Computed values

A Lu_Si center in a-SiN1.333 was studied in DFT-HSE06 (remark: this method missed its lab check in oxides; a learned potential made the glass; only 3 of 6 sites gave a value), where its standard deviation over sites of the vertical level above valence band (charge 0 to -1) equals 0.42 eV.

An Al_Ti center in a-SrTiO3 was studied in DFT-HSE06 (remark: this method missed its lab check; a learned potential made the glass; often inside a band), where its standard deviation over sites of the vertical level above valence band (charge -1 to 0) equals 0.03 eV.

Within DFT-HSE06, a Cl_O center in a-TiO2 (remark: this method missed its lab check; a learned potential made the glass) is found to have a standard deviation over sites of the vertical level above valence band (charge 0 to +1) of 0.09 eV.

Ge on In's site in amorphous In2O3 was studied in DFT-HSE06 (remark: this method missed its lab check; a learned potential made the glass; only 2 of 6 sites gave a value), where its standard deviation over sites of the vertical level above valence band (charge -1 to 0) equals 0.25 eV.